Computed values

## Ga5P2As3 in R3m
PBEsol results
unit cell volume (hexagonal axes): 648.2 Å³
number of atoms in the cell: 30

## cadmium tin oxide (CdSn3O4) in Amm2
HSE06+D3(BJ) results
unit cell volume (Z = 2): 259.4 Å³

## chromium selenide (CrSe2) in R-3m
r²SCAN+rVV10 results
unit cell volume (hexagonal axes, 9 atoms): 187.5 Å³

## Ge4SeTe3 in P2/c
PBEsol results
unit cell volume (16 atoms): 395.0 Å³
volume per atom: 24.69 Å³